Computed values

We ran optB88-vdW on the Y-Ni-Zn compound Y2NiZn3 in Pmm2, no. 25 and found that its formation enthalpy is -0.50 eV/atom.
When Al3Ga4N4P3 in Imm2, no. 44 is calculated with OFR2 (remark: doubtful: it includes the strain energy of another functional's geometry), the formation enthalpy is -0.55 eV/atom.
We ran DFT-r2SCAN on the actinium copper osmium oxide AcCuOsO6 in P1, no. 1 and found that its formation enthalpy is -1.75 eV/atom.
When TaPd9Ga2 in P4/mmm is calculated with DFT-r2SCAN, the formation enthalpy is -0.51 eV/atom.
When Pb2CdSnTe4 in R3m is calculated with DFT-PBEsol, the formation enthalpy is -0.32 eV/atom.
When the tantalum germanide Ta2Ge in I4/mcm, no. 140 is calculated with DFT-r2SCAN, the formation enthalpy is -0.33 eV/atom.
When the Sr-Pd-Ga compound SrPd2Ga5 in Immm, no. 71 is calculated with DFT-r2SCAN, the formation enthalpy is -0.56 eV/atom.
We ran r2SCAN+rVV10 on YNiPtB2C in Cmme, no. 67 (1 + 1 superlattice) and found that its formation enthalpy is -0.66 eV/atom.
We ran HSE06+D3 on As2Se2O7 in Imm2, no. 44 and found that its formation enthalpy is -0.87 eV/atom.
When C14H14IN3O2 in P-1, no. 2 is calculated with r2SCAN+rVV10, the formation enthalpy is 0.00 eV/atom.
We ran DFT-r2SCAN on HfGaSi in Cmcm and found that its formation enthalpy is -0.53 eV/atom.
When CaY2PuN4 in P2/m is calculated with DFT-r2SCAN, the formation enthalpy is -1.67 eV/atom.
When the strontium lutetium copper telluride SrLuCuTe3 in Cmcm, no. 63 is calculated with r2SCAN+rVV10, the formation enthalpy is -1.36 eV/atom.
When the lithium lanthanum plutonium nitride LiLaPu2N4 in Cmcm, no. 63 is calculated with DFT-r2SCAN, the formation enthalpy is -1.41 eV/atom.
When the rubidium aluminum oxide Rb3AlO3 in C2/m, no. 12 is calculated with DFT-r2SCAN, the formation enthalpy is -2.11 eV/atom.
When ordered PbZr0.5Ti0.5O3 in Cm, no. 8 is calculated with DFT-r2SCAN, the formation enthalpy is -2.62 eV/atom.
We ran DFT-r2SCAN on the La-Cu-Au compound LaCu2Au in Cmcm, no. 63 and found that its formation enthalpy is -0.40 eV/atom.
When the yttrium aluminum selenide Y4AlSe2 in Cmcm, no. 63 is calculated with r2SCAN+rVV10, the formation enthalpy is -1.30 eV/atom.
We ran DFT-r2SCAN on TmSc3(BO3)4 in P-1 and found that its formation enthalpy is -3.30 eV/atom.
We ran DFT-r2SCAN on the Hf-Ni-Pt compound HfNiPt2 in P4/mmm, no. 123 and found that its formation enthalpy is -0.96 eV/atom.
When the francium lithium indium chloride Fr2LiInCl6 in Fm-3m, no. 225 is calculated with HSEsol, the formation enthalpy is -1.79 eV/atom.
We ran r2SCAN+SOC on Hf3Si4C7 in R3m (remark: doubtful: it includes the strain energy of another functional's geometry) and found that its formation enthalpy is -0.20 eV/atom.
When Be8Si8BSb15 in C2, no. 5 is calculated with DFT-PBEsol, the formation enthalpy is 0.15 eV/atom.
We ran rev-vdW-DF2 on InSbTe3 in R3m and found that its formation enthalpy is -0.15 eV/atom.